First-principles data

Calculations on Pr2Hf2O5S2 (space group I4/mmm) with r²SCAN yield a formation energy from the elements of -3.4 eV per atom.

With HSE06, we obtain for Zn3Se2Te (space group I-4m2, No. 119) (uniaxial [100] strain of +1%) a calculated min. direct gap of 1.991 eV, an optical transition energy (median) of 6.141 eV, an E_strain of 0.518 meV/atom and a uniaxial stress (+ tensile, − compressive) of 0.735 GPa.

With r2SCAN+U+rVV10, we obtain for Tl2MnCrBr6 (space group I4/m, No. 87) a NN Cr–Br separation of 2.54 Å, a NN Mn–Br separation of 2.65 Å and a NN Tl–Br separation of 3.38 Å.

Calculations on W on Nb's site in Ag3NbS4 (space group P-43m) with HSE06 yield a donor level (1+/0) above E_v of 1.19 eV, a donor level (1+/0) below E_c of 1.37 eV, an acceptor level (0/1-) above E_v of 2.45 eV and an acceptor level (0/1-) below E_c of 0.10 eV.

Calculations on LiCdAl3As4 (space group P-43m) with r²SCAN yield a mass density of 4.15 g/cm3, a decomposition energy (negative if stable) of 57 meV/atom and an atomization energy per atom of 3.32 eV per atom.

Calculations on Fd-3m LaRh2(111) on a Fd-3m LaMg2(111) substrate with r2SCAN+rVV10 yield a work of separation of 2.70 J/m², a minimum distance across the interface d_min of 2.46 Å and a ΔΦ (LaRh2 relative to LaMg2) of -0.05 eV.

With r²SCAN, we obtain for PdVO4 (space group I4_1md, No. 109) a bulk modulus under hydrostatic loading of 220 GPa.

Calculations on ZrIr2Zn (space group P4/mmm, No. 123) with PBEsol yield a basal-plane ρλ of 24.01 10⁻¹⁶ Ω m², an out-of-plane (c-axis) ρλ product of 17.37 10⁻¹⁶ Ω m², a Poisson's ratio (Voigt–Reuss–Hill average) of 0.327, an aggregate compressional wave velocity V_P of 4.825 km s⁻¹, a polycrystalline shear wave velocity of 2.448 km s⁻¹ and a Debye temperature derived from elastic moduli of 329.5 K.

With r²SCAN, we obtain for Ba2CaMg9 (space group R-3m, No. 166) a bulk resistivity times mean free path along the axis where the product is largest of 19.3 ×10⁻¹⁶ Ω m².

Calculations on Sc4Ir3Pd (space group P4/mmm) with r²SCAN yield an unscreened plasma frequency of 4.83 eV, a Fermi-surface rms average of v_F of 5.96 ×10⁵ m/s, a ρ_0 × λ of 14.1 ×10⁻¹⁶ Ω m², a minimum plasma frequency of 4.10 eV, a largest principal value of ω_p of 6.02 eV and a ρ_0λ along the best axis of 8.98 ×10⁻¹⁶ Ω m².

With HSE06, we obtain for CdAl7 (space group Fm-3m, No. 225) an atomic volume of 17 A^3/atom.

With r²SCAN, we obtain for CrTa3S6 (space group P6_322, No. 182) an average partial charge on chromium by Bader partitioning of 1.32 e, an average partial charge on tantalum by Bader partitioning of 1.65 e and an average partial charge on sulfur by Bader partitioning of -1.04 e.

With r2SCAN+rVV10, we obtain for Sr3Ga2O6 (space group I4/mmm, No. 139) a formation energy from the elements of -2.7 eV per atom.

Calculations on Hf4PtCu (space group Cmmm) with r²SCAN yield an elastic constant C11 of 215 GPa, an elastic constant C12 of 125 GPa, an elastic constant C13 of 103 GPa, an elastic constant C22 of 176 GPa, an elastic constant C23 of 124 GPa and an elastic constant C33 of 213 GPa.

With r²SCAN, we obtain for Ag2PdF8 (space group C2/m, No. 12) a c-axis hole effective mass of 1.9 mₑ and a b-axis hole mass m_h,b of 11 mₑ.

Calculations on Ba4Sb2O9 (space group P6_3/m, No. 176) with HSE06 yield a calculated E_g (direct) of 5.00 eV, a calculated band gap with SOC of 4.92 eV and a calculated direct gap E_g,dir with spin-orbit coupling included of 5.01 eV.

Calculations on Ba4Mn3ZrO12 (space group R-3m, No. 166) with r2SCAN+U yield a bulk-to-shear modulus ratio of 2.00, a longitudinal speed of sound of 6.01 km s⁻¹, a transverse elastic wave velocity v_t of 3.29 km s⁻¹, a Debye sound velocity v_D of 3.67 km s⁻¹, a T_D of 460 K and an amorphous limit of the lattice thermal conductivity of 1.2 W/m·K.

Calculations on Zr6MnSb2 (space group P-62m, No. 189) with r²SCAN yield a largest local spin moment inside an integration sphere of 2.96 Bohr magnetons.

Calculations on L12 DyAl3 with r²SCAN yield a NN Dy–Al separation of 2.99 Å.

Calculations on AgCo(SO4)2 (space group P-1, No. 2) with r2SCAN+U (remark: has imaginary modes; without LO-TO splitting) yield a highest phonon wavenumber at q = 0 (without LO–TO splitting) of 1226 cm-1.

With r²SCAN, we obtain for Cd4MnFe4Al6S20 (space group R-3m, No. 166) (remark: the magnetic order is undecided) a highest magnetic moment on any atom of 3.88 Bohr magnetons, a saturation magnetisation μ_0M_s of 0.09 T and a magnetic energy difference ΔE = E_other − E_FM (lowest-energy other order) of -163 meV per magnetic atom.

Calculations on a dilute Mn solute in Ti3Sb (space group Pm-3n) with r²SCAN (remark: it replaces Sb; with a chemical potential of -1.78 eV for the replaced atom) yield a solution enthalpy referenced to the pure solute element of -0.31 eV.

With r²SCAN, we obtain for HgZnSe2 (space group Cm, No. 8) (Pm ordering, 50% unlike pairs) an atomic volume of 26 A^3/atom.

Calculations on Cd3Sb2S4Te2 (space group R-3m, No. 166) with rVV10 yield a lowest zone-centre optic mode frequency (negative when imaginary) of 23.81 cm-1.

Calculations on ScCrTeO6 (space group P-31c) with r2SCAN+U yield a dE_g/dP of 10.8 meV/GPa, a calculated dE_g/d ln V of -1.88 eV, a calculated dE_g^dir/d ln V of -1.97 eV, a fractional change in magnetic moment per fractional change in volume of 0.12 and a bulk modulus under hydrostatic loading of 174 GPa.

With r2SCAN+rVV10, we obtain for CoSnSe3 (space group P2_1/m, No. 11) a V_zz(Co) of 1.59 ×10²¹ V/m², an electric field gradient asymmetry η at the cobalt nucleus of 0.38, a magnitude of C_Q(Co) of 16.2 MHz, a highest nuclear quadrupole resonance frequency of cobalt of 3.41 MHz, a V_zz(Sn) of -4.73 ×10²¹ V/m² and an electric field gradient asymmetry η at the tin nucleus of 0.16.

With r2SCAN+rVV10, we obtain for TlHgNpBr6 (space group P312, No. 149) a size of the spin moment per neptunium atom with spin-orbit interaction included of 3.57 Bohr magnetons.

With HSE06, we obtain for Pb4Zr3TiO12 (space group R3m, No. 160) a clamped-ion dielectric permittivity ε(∞) of 5.35, a frequency of the lowest Γ-point optical mode of 22 cm-1 and a max. Gamma-point phonon frequency (incl. LO/TO splitting) of 814 cm-1.

Calculations on Hf2NbPt (space group P4/mmm, No. 123) with r²SCAN yield a colour parameter L* of 81, a colour parameter a* of -1, a CIE 1976 b* coordinate of 4 and a CIELAB chroma C* of 4.

Calculations on Fe6Pd3PtNi4 (space group P1) with EAM (force field) yield a polycrystalline shear wave velocity of 2.071 km s⁻¹ and a Debye temperature derived from elastic moduli of 301.0 K.

Calculations on Cd2SnGeAs4 (space group I-42m, No. 121) with LDA (remark: doubtful: it includes the strain energy of another functional's geometry) yield a formation energy from the elements of 0.0 eV per atom.

With PBEsol, we obtain for a (103) slab of TiTaCo (space group I4mm, No. 107) an E_surf of 2.3 J/m².